Computed values

| Formula | Symmetry | System | Theory | ΔEf [eV/atom] | experiment |
|---|---|---|---|---|---|
| Cu2HgSiTe3S | Cm | - | HSE06+D3 | -0.23 | - |
| Cs2KSn2F7 | C2/m | - | r2SCAN | -2.66 | - |
| BaMnGe2S6 | C2/c | - | r2SCAN | -0.97 | - |
| LuTi2AlGa3 | Fmm2 | - | r2SCAN | -0.56 | - |
| Pt5Cd | P4/mmm | - | PBEsol | -0.09 | - |
| ordered GeTe0.25Se0.75 | Pm-3m | - | LDA | -0.22 | - |
| Pd2Be | I4/mmm | - | r2SCAN | -0.50 | - |
| zinc-blende AlP | F-43m | - | rVV10 | -0.68 | formation enthalpy = -39.3 kcal/mol (298 K) |
| Ag2AlSn3Ge3 | Cmcm | spin-paired calculation | r2SCAN | 0.03 | - |
| Nd3Sc2Ga3O12 | Ia-3d | - | r2SCAN | -3.21 | - |
| Sr2InTaO6 | P2_1/c | - | r2SCAN | -2.98 | - |
| Na2PuTiSe4 | P2/m | - | r2SCAN | -1.56 | - |